Compound & Space group & Case & Method & Remark & Result \\
\hline
Sb$_{3}$SeZr$_{5}$ & P6$_{3}$/mcm & - & r2SCAN & - & average Bader volume of Zr 16.4 Å^3; average Bader volume of Sb 30.0 Å^3; average Bader volume of Se 21.8 Å^3 \\
InMg$_{6}$Sn & P$\bar{6}$m2 & - & r2SCAN & - & density of states at the Fermi level with spin-orbit coupling 0.34 per eV per atom \\
AlIrNbTi & F$\bar{4}$3m & - & PET-OMat-S (machine-learned potential) & not the ground state & lowest zone-centre optic mode frequency (negative when imaginary) 130.4 cm⁻¹ \\
(NH$_{4}$)$_{4}$(H$_{6}$TeO$_{6}$)$_{2}$(P$_{4}$O$_{12}$)·2H$_{2}$O & P$\bar{1}$ & - & r²SCAN+rVV10 & - & principal EFG component V$_{zz}$ at the Te site -3.27 ×10²¹ V/m²; electric field gradient asymmetry η at the tellurium nucleus 0.51 \\
BaCsO$_{3}$Rh & C2/m & - & r2SCAN & - & theoretical minimum direct band gap 0.56 eV \\
Ca$_{2}$CuF$_{8}$(20$\bar{1}$) surface & C2/m & F-terminated, with F and Ca beneath, from the bulk band edges & r2SCAN & The electron affinity lies outside the usual range, so it may be wrong & surface electron affinity (EA) 9.06 eV \\
C$_{15}$H$_{11}$ClN$_{4}$ & P$\bar{1}$ & - & r²SCAN+rVV10 & - & ΔE$_{hull}$ 283 meV atom⁻¹; E$_{coh}$ 5.19 eV per atom; density ρ 1.55 g/cm3 \\
Y2RuNi & P4/mmm & (110) surface, 9.5 Å film & PBEsol & - & ⟨d$_{NN}$⟩ 2.753 angstrom; vertical distance between the film's topmost and bottommost nuclei 7.248 angstrom; shortest interatomic distance d$_{min}$ 2.701 angstrom \\